Calculated properties

formula  symmetry  case  theory  remark  result
Ca3PtSb2  #62  121Sb nuclear gamma resonance (NGR) spectrum  r²SCAN+rVV10  -  mean isomer shift δ with respect to InSb 1.60 mm/s
MnGa3  P42/mnm  (111) surface, ending in half a plane of Ga over Ga  r2SCAN meta-GGA  -  surface energy per unit area 1.12 J m⁻²
Cu  #225  substitutional manganese (Mn_Cu), 12.5% Mn  PBEsol+SOC  -  density of electronic states g(E) within roughly 0.4 eV on either side of the Fermi level 0.477 states/eV per atom; total spin magnetic moment of the cell 3.961 μ_B; largest atomic spin magnetic moment 3.622 μ_B; maximum absolute local orbital moment 0.008 μ_B
La3In3Al  #12  -  r2SCAN meta-GGA  -  lanthanum 5d density of states at the Fermi energy per eV per lanthanum atom 0.73; lanthanum 4f density of states at the Fermi energy per eV per lanthanum atom 0.058; indium 5s density of states at the Fermi energy per eV per indium atom 0.019; indium 5p density of states at the Fermi energy per eV per indium atom 0.27; aluminum 3p density of states at the Fermi energy per eV per aluminum atom 0.14
BaAu2  #191  p-type conduction  r²SCAN + SOC  The undoped crystal's own electrons and holes change the coefficient by 10 μV/K or more up to 10²¹ per cm³ at 300 K, up to 10²¹ at 600 K and up to 10²¹ at 900 K, and the second set's often at heavier doping and lower temperature too. Those values, of which some even have their sign reversed, hang on the overlap, and on giving electrons and holes the same relaxation time. r2SCAN can close a real gap. HSE06 gives these bands no gap  Seebeck coefficient (1e+18 cm⁻³ doping, 900 K) -17 μV K⁻¹; Seebeck coefficient (1e+19 cm⁻³ doping, 900 K) -17 μV K⁻¹; Seebeck coefficient (1e+20 cm⁻³ doping, 900 K) -17 μV K⁻¹; Seebeck coefficient (1e+21 cm⁻³ doping, 900 K) -16 μV K⁻¹
Mo2Ni3Ir4  #12  -  r2SCAN meta-GGA  -  EFG tensor eigenvalue V_zz for Mo 3.19 ×10²¹ V/m²; EFG asymmetry (Mo) 0.80; magnitude of e²qQ/h at the Mo site 1.70 MHz; highest pure quadrupole resonance frequency of molybdenum 0.464 MHz
AgRhMo2O8  #164  -  r2SCAN meta-GGA  -  2p orbital population per O atom (occupied states) 4.8; centroid of the occupied O 2p PDOS (E_VBM = 0) -3.74 eV
ordered CdTe0.75Se0.25  #31  -  r2SCAN meta-GGA  -  volume per atom 33.5 Å3/atom